Calculated properties

r2SCAN run on WAl4 (#8), Al 2p photoelectron line, reference: aluminium, in space group 225 finished: binding energy EB (EF = 0) = 72.15 eV, ΔBE = -0.55 eV, initial-state CLS = -0.80 eV, screening correction to the initial-state core-level shift = 0.25 eV
WC run on Na2YBiTe4 (#10) (remark: doubtful) finished: directional harmonic mean hole mass ⟨1/mh*⟩⁻¹ = 0.483 m_e
r²SCAN+U run on ZnVF6 (#2) finished: cell volume per atom = 12.3 A^3/atom
r²SCAN+rVV10 run on Ca3PbBr6Cl2 (C2/m) finished: valence-band hole effective mass at an angle of 4° to a = 0.74 m_e, hole effective mass along [010] = 4.0 m_e, hole eff. mass (4° from ab-plane normal) = 6.7 m_e